We ran r²SCAN on SrIrRhB2 (I-4m2) and found that its volume of the conventional unit cell is 161.8 Å³, its number of atoms in the cell is 10 and its volume per atom is 16.18 Å³.

We ran r²SCAN+rVV10 on Ga2TeS2 (I41md) and found that its unit cell volume is 507.0 Å³, its number of atoms in the cell is 20 and its volume per atom is 25.35 Å³.